| Formula | Symmetry | System | Theory | Remark | Result |
|---|---|---|---|---|---|
| CsGeAsCl$_6$ | P312, No. 149 | - | r2SCAN+rVV10 | - | volume 33.0 Å³/atom |
| Mo$_4$S$_3$Se$_3$Te$_2$ | P3m1, No. 156 | - | rVV10 | - | elastic constant C44 13.58 GPa; Poisson's ratio (Hill average) 0.232 |
| CaPtO$_3$(110) [Cmcm]/Dy$_2$O$_3$(110) [Ia$\bar{3}$] junction | - | - | r2SCAN+rVV10 with HSE06 band edges | 4f levels left out | valence offset (film less substrate) 0.94 eV; conduction offset (film less substrate) -1.44 eV |
| ZrPd2Au | I4/mmm | at 5 GPa | DFT-r2SCAN | - | change in volume -2.591 % |
| TiRhAuZn | P4mm, No. 99 | - | DFT-r2SCAN | - | reflectance (450 nm) 49 %; reflectance (550 nm) 50 %; reflectance (633 nm) 56 %; reflectance (650 nm) 57 % |
| UNi$_2$Ge$_2$ | I4/mmm, No. 139 | - | DFT-r2SCAN | - | formation energy -0.52 eV/atom |
| BaAu$_6$Sb$_2$ | P4/mmm, No. 123 | - | DFT-r2SCAN | - | colour CIELAB (L*) 78; colour CIELAB (a*) 1; colour CIELAB (b*) -3; colour CIELAB (C*) 3 |
| Sn$_2$Sb | I4/mmm, No. 139 | - | r2SCAN+rVV10 | - | permittivity at 633 nm (ε1) -33; permittivity at 633 nm (ε2) 43 |